Calculated properties

- Ni₃La₃Si₇ (Amm2, orthorhombic): DFT (r2SCAN) mean Bader basin volume (La) 20.4 Å³, mean Bader basin volume (Ni) 14.8 Å³, mean Bader basin volume (Si) 17.5 Å³
- RhPSe (Pbca, orthorhombic): DFT (r2SCAN) mean Bader basin volume (Rh) 15.5 Å³, mean Bader basin volume (P) 15.2 Å³, mean Bader basin volume (Se) 19.8 Å³
- BiK₂RbBr₆ (R3, rhombohedral): r²SCAN+rVV10 mean Bader basin volume (Rb) 28.8 Å³, mean Bader basin volume (K) 22.3 Å³, mean Bader basin volume (Bi) 22.2 Å³, mean Bader basin volume (Br) 44.8 Å³
- ZnSc₈C₄ (C2/m, monoclinic): DFT (r2SCAN) mean Bader basin volume (Sc) 13.1 Å³, mean Bader basin volume (Zn) 39.0 Å³, mean Bader basin volume (C) 19.6 Å³
- Mo₃TiAs₄ (Pm, monoclinic): DFT (r2SCAN) mean Bader basin volume (Ti) 10.1 Å³, mean Bader basin volume (Mo) 15.0 Å³, mean Bader basin volume (As) 19.2 Å³
- K3AuBi2 (C2/c): r²SCAN+rVV10 mean Bader basin volume (K) 23.5 Å³, mean Bader basin volume (Au) 38.5 Å³, mean Bader basin volume (Bi) 52.0 Å³
- Al₃TbSrO₇ (Cmm2, orthorhombic): DFT (r2SCAN) mean Bader basin volume (Sr) 16.9 Å³, mean Bader basin volume (Tb) 14.4 Å³, mean Bader basin volume (Al) 3.5 Å³, mean Bader basin volume (O) 16.2 Å³
- NaSrAs (P-62m): r²SCAN+rVV10 mean Bader basin volume (Na) 10.0 Å³, mean Bader basin volume (Sr) 21.9 Å³, mean Bader basin volume (As) 48.2 Å³
- Sn₆Co₄Ba (I-42m, tetragonal): DFT (r2SCAN) mean Bader basin volume (Ba) 23.4 Å³, mean Bader basin volume (Co) 14.3 Å³, mean Bader basin volume (Sn) 23.1 Å³
- AlZn₄Pd₃Sr₂ (P-4m2, tetragonal): DFT (r2SCAN) mean Bader basin volume (Sr) 18.6 Å³, mean Bader basin volume (Pd) 24.5 Å³, mean Bader basin volume (Zn) 17.9 Å³, mean Bader basin volume (Al) 15.8 Å³
- Ir₂V₃Ti₃ (R32, rhombohedral): DFT (r2SCAN) mean Bader basin volume (Ti) 10.1 Å³, mean Bader basin volume (V) 11.9 Å³, mean Bader basin volume (Ir) 25.1 Å³
- VUNaO₅ (C2/c, monoclinic): r²SCAN+U mean Bader basin volume (Na) 9.5 Å³, mean Bader basin volume (U) 15.6 Å³, mean Bader basin volume (V) 8.5 Å³, mean Bader basin volume (O) 17.0 Å³